Simulation summary

crystal  space group  functional  remark  result  experimental value
Lu2SnCl2  P-3m1  r2SCAN+rVV10  -  energy above the ground-state hull 134 meV atom⁻¹; E_coh per atom 4.68 eV/atom; density of states at the Fermi level 0.17 per eV per atom; unrenormalized Sommerfeld coefficient γ0 2.00 mJ/(mol K²); theoretical density 6.75 g cm⁻³; formation enthalpy with spin-orbit coupling -1.623 eV/atom  -
Sc13Ni6In  R-3m  DFT-r2SCAN  -  energy above the ground-state hull 0.0 meV atom⁻¹; E_coh per atom 4.51 eV/atom; density of states at the Fermi level 0.93 per eV per atom; unrenormalized Sommerfeld coefficient γ0 43.6 mJ/(mol K²); theoretical density 4.55 g cm⁻³  -
Ba8Bi6O21  P-1  DFT-r2SCAN  -  energy above the ground-state hull 4 meV atom⁻¹; E_coh per atom 4.62 eV/atom; density of states at the Fermi level 0.11 per eV per atom; unrenormalized Sommerfeld coefficient γ0 9.1 mJ/(mol K²); theoretical density 7.57 g cm⁻³; formation enthalpy with spin-orbit coupling -1.977 eV/atom  -
PdPt2Ga2  C2/m  DFT-r2SCAN  -  energy above the ground-state hull 42 meV atom⁻¹; E_coh per atom 4.85 eV/atom; density of states at the Fermi level 0.25 per eV per atom; unrenormalized Sommerfeld coefficient γ0 2.90 mJ/(mol K²); theoretical density 13.3 g cm⁻³; formation enthalpy with spin-orbit coupling -0.597 eV/atom  -
Nb3Co8Al  R3m  DFT-r2SCAN  -  energy above the ground-state hull 83 meV atom⁻¹; E_coh per atom 5.17 eV/atom; density of states at the Fermi level 1.00 per eV per atom; unrenormalized Sommerfeld coefficient γ0 28.2 mJ/(mol K²); theoretical density 8.43 g cm⁻³  -
SrCO3  P63/m  a learned potential, harmonic, on a structure that the potential relaxed and DFT didn't  -  first phononic band gap edge ratio from a machine-learned interatomic potential (upper/lower, 1 when there is no gap) 2.26; vibrational zero-point energy calculated with a machine learning force field 98.6 meV atom⁻¹; harmonic lattice entropy at 298 K from ML force field phonons 100.0 J/(mol K)  SrCO3 (SOL-A): standard entropy = 23.2 cal/(mol K) (298 K)
Mg8Cu2Al4Si7  Pm  DFT-r2SCAN  -  energy above the ground-state hull 135 meV atom⁻¹; E_coh per atom 3.30 eV/atom; density of states at the Fermi level 0.22 per eV per atom; unrenormalized Sommerfeld coefficient γ0 11.1 mJ/(mol K²); theoretical density 2.80 g cm⁻³  -
ZrS2  Fd-3m  DFT-r2SCAN  -  vibrational entropy at 50 K 8.1 J/(mol K); vibrational entropy at 100 K 25.5 J/(mol K); vibrational entropy at 200 K 60.0 J/(mol K); vibrational entropy at 298 K 85.8 J/(mol K); vibrational entropy at 600 K 135.3 J/(mol K); vibrational entropy at 1000 K 172.8 J/(mol K)  ZrS2 (P-3m1): standard entropy = 18.7 cal/(mol K) (298 K)
ZrNi2Si2  I4/mmm  PBEsol+DMFT  -  γ 6.380 mJ/(mol K²)  -
TaCoNiGa  P-42m  PBEsol+DMFT  -  γ 14.824 mJ/(mol K²)  -
Zr6FeGa2  P-62m  PBEsol+DMFT  -  γ 25.929 mJ/(mol K²)  -
melt-quenched amorphous arsenic-selenium-sulfur (45 at.% As, 35 at.% Se and 20 at.% S)  -  r2SCAN+rVV10  a learned potential made the glass  phonon entropy at 300 K 4.70 k_B per atom; zero-point energy (ZPE) 30.1 meV atom⁻¹  -
Y3Ir6P5  Pmmn  DFT-r2SCAN  -  energy above the ground-state hull 86 meV atom⁻¹; E_coh per atom 6.22 eV/atom; density of states at the Fermi level 0.33 per eV per atom; unrenormalized Sommerfeld coefficient γ0 10.9 mJ/(mol K²); theoretical density 11.43 g cm⁻³; formation enthalpy with spin-orbit coupling -1.055 eV/atom  -
Fe6Ga2Al  C2/m  PBEsol+DMFT  -  γ 234.81 mJ/(mol K²)  -
CsNH2SO3  P21/c  DFT-r2SCAN  -  vibrational entropy at 50 K 30.4 J/(mol K); vibrational entropy at 100 K 69.6 J/(mol K); vibrational entropy at 200 K 123.2 J/(mol K); vibrational entropy at 298 K 164.8 J/(mol K); vibrational entropy at 600 K 257.6 J/(mol K); vibrational entropy at 1000 K 340.0 J/(mol K)  -
CaSnO3  Cmcm  DFT-PBEsol  -  wavenumber of the lowest-lying optical phonon at the Brillouin zone centre (negative if imaginary) 84.56 cm-1; mean coefficient of linear thermal expansion at T = 300 K 9.364 ppm/°C; Grüneisen parameter at 300 K 1.458; Cp (300 K) 100.50 J/(mol K); entropy S at T = 298.15 K 97.55 J/(mol K)  CaSnO3 (Pnma): standard entropy = 83.7 J/(mol K) (298 K)
InAlRuO6  P-31c  DFT-r2SCAN  -  energy above the ground-state hull 50 meV atom⁻¹; E_coh per atom 5.05 eV/atom; density of states at the Fermi level 0.32 per eV per atom; unrenormalized Sommerfeld coefficient γ0 6.84 mJ/(mol K²); theoretical density 5.79 g cm⁻³  -
La2Co5B4  C2/m  DFT-r2SCAN  -  energy above the ground-state hull 127 meV atom⁻¹; E_coh per atom 5.38 eV/atom; density of states at the Fermi level 0.50 per eV per atom; unrenormalized Sommerfeld coefficient γ0 12.9 mJ/(mol K²); theoretical density 7.39 g cm⁻³  -
Sr3PdAg3  C2/m  DFT-r2SCAN  -  energy above the ground-state hull 32 meV atom⁻¹; E_coh per atom 2.94 eV/atom; density of states at the Fermi level 0.42 per eV per atom; unrenormalized Sommerfeld coefficient γ0 6.86 mJ/(mol K²); theoretical density 5.71 g cm⁻³  -
Ti5Pd  P4/mmm  PBEsol+DMFT  -  γ 21.876 mJ/(mol K²)  -
RhCuSn4  I4/mcm  DFT-r2SCAN  -  energy above the ground-state hull 79 meV atom⁻¹; E_coh per atom 3.85 eV/atom; density of states at the Fermi level 0.26 per eV per atom; unrenormalized Sommerfeld coefficient γ0 3.66 mJ/(mol K²); theoretical density 8.71 g cm⁻³; formation enthalpy with spin-orbit coupling -0.120 eV/atom  -
amorphous zirconium-niobium-tantalum (50 at.% Zr, 29 at.% Nb and 21 at.% Ta)  -  DFT-r2SCAN  a learned potential made the glass; some cells are partly ordered  phonon entropy at 300 K 4.79 k_B per atom; zero-point energy (ZPE) 24.1 meV atom⁻¹  -
Mo2Al3  I4/mmm  PBEsol+DMFT  -  γ 6.630 mJ/(mol K²)  -
RuOs2Al2Ge3  P-4n2  r2SCAN, harmonic  -  r2SCAN first phonon gap ω_top/ω_bottom (no gap = 1) 1.15; r2SCAN ZPE 39.6 meV atom⁻¹; vib. entropy (298 K, r2SCAN) 230.4 J/(mol K)  -
Pa2PBr2  C2/m  r2SCAN+rVV10  -  energy above the ground-state hull 20 meV atom⁻¹; E_coh per atom 5.48 eV/atom; density of states at the Fermi level 0.58 per eV per atom; unrenormalized Sommerfeld coefficient γ0 6.80 mJ/(mol K²); theoretical density 8.05 g cm⁻³; formation enthalpy with spin-orbit coupling -1.444 eV/atom  -
Au5In2Ga2  C2/m  DFT-r2SCAN  -  energy above the ground-state hull 75 meV atom⁻¹; E_coh per atom 3.22 eV/atom; density of states at the Fermi level 0.36 per eV per atom; unrenormalized Sommerfeld coefficient γ0 7.56 mJ/(mol K²); theoretical density 11.68 g cm⁻³; formation enthalpy with spin-orbit coupling -0.160 eV/atom  -
melt-quenched amorphous Zr-doped La2O3 (10 cation % Zr)  -  r2SCAN+rVV10  a learned potential made the glass  phonon entropy at 300 K 3.19 k_B per atom; zero-point energy (ZPE) 48.7 meV atom⁻¹  -
Ni2P5O15  P2/c  r2SCAN+U  -  energy above the ground-state hull 70 meV atom⁻¹; density of states at the Fermi level 0.34 per eV per atom; unrenormalized Sommerfeld coefficient γ0 17.6 mJ/(mol K²); theoretical density 3.22 g cm⁻³  -
Ba2MgAg6Ga  R-3m  DFT-r2SCAN  -  energy above the ground-state hull 88 meV atom⁻¹; E_coh per atom 2.77 eV/atom; density of states at the Fermi level 0.48 per eV per atom; unrenormalized Sommerfeld coefficient γ0 11.4 mJ/(mol K²); theoretical density 6.51 g cm⁻³  -
InScO3  R3c  DFT-r2SCAN  -  wavenumber of the lowest-lying optical phonon at the Brillouin zone centre (negative if imaginary) 145.3 cm-1; mean coefficient of linear thermal expansion at T = 300 K 5.906 ppm/°C; linear thermal expansion coefficient perpendicular to the c axis at 300 K 5.698 ppm/°C; linear expansion coefficient α∥c at 300 K 6.320 ppm/°C; Grüneisen parameter at 300 K 1.204; Cp (300 K) 98.30 J/(mol K)  -
ordered Sc0.5Al0.5N  Pmmm  DFT-r2SCAN  -  wavenumber of the lowest-lying optical phonon at the Brillouin zone centre (negative if imaginary) 102.0 cm-1; mean coefficient of linear thermal expansion at T = 300 K 9.396 ppm/°C; Grüneisen parameter at 300 K 2.230; Cp (300 K) 36.32 J/(mol K); entropy S at T = 298.15 K 28.28 J/(mol K)  -
NdCr4Al8  I4/mmm  DFT-r2SCAN  -  energy above the ground-state hull 4 meV atom⁻¹; density of states at the Fermi level 0.27 per eV per atom; unrenormalized Sommerfeld coefficient γ0 8.2 mJ/(mol K²); theoretical density 4.38 g cm⁻³; net magnetic moment excluding 4f moments 0.00 μB per formula unit  -